With DFT-r2SCAN, we obtain for MnPaSi₂ [No. 62] a net magnetic moment of 0.00 μB per formula unit. Calculations on AlGaO₃ [No. 148] with DFT-PBE yield a net moment of 0.00 μB/formula unit. With DFT-r2SCAN, we obtain for BePt [No. 198] a total spin moment per formula unit of 0.00 μB. Calculations on Co₂Lu [No. 141] with DFT-HSE06 yield a M_tot per f.u. of 2.02 μB. With r2SCAN+U, we obtain for CuO₂Y [No. 12] a M_tot per f.u. of 0.00 μB. With r2SCAN+rVV10, we obtain for O₇Sr₃Zr₂ [No. 68] a total magnetic moment of 0.00 μB per formula unit. With DFT-r2SCAN, we obtain for CoFe₄Ni₂Pt [No. 123] (remark: another spin order may be lower) a total magnetic moment of 15.43 μB/formula unit. Calculations on MoNbW₂ [No. 71] with DFT-r2SCAN yield a net moment per formula unit of 0.00 μB. Calculations on CsLu₁₀Na₅O₁₈ [No. 12] with DFT-r2SCAN yield a magnetic moment per formula unit of 0.00 μB. Calculations on CeS₂Tl [No. 166] with r2SCAN+rVV10 yield a magnetic moment of 1.0 μB/formula unit. Calculations on Ba₂HgO₆Te [No. 12] with DFT-r2SCAN yield a magnetic moment per formula unit of 0.00 μB. Calculations on spinel cadmium chromium sulfide [No. 227] with PBE0 yield a net magnetic moment of 6.00 μB per formula unit.